Simulation summary

formula	space group	method	frequency of the highest polar LO mode [cm⁻¹]	expt.
Na<sub>2</sub>LiAlP<sub>2</sub>	Cmce	r²SCAN	469	-
Ca2Al2O5	Fmmm	r²SCAN	905	-
Ti<sub>3</sub>Pd<sub>4</sub>Sb<sub>4</sub>	I-42m	r²SCAN	253	-
zinc(II) oxide	P6<sub>3</sub>mc	r²SCAN	561	ZnO (wurtzite, P63mc): zone-centre LO phonon = 583 cm⁻¹ (E1, bulk sample, Raman spectroscopy)
Tl3AsS3	R3m	r2SCAN and r2SCAN+rVV10	360	-
TiSn<sub>7</sub>O<sub>16</sub>	Immm	r²SCAN	758	-
Gd2Sn2O7	Fd-3m	GGA-PBEsol	659	-
Ta3SBr7	Cm	r2SCAN and r2SCAN+rVV10	424	-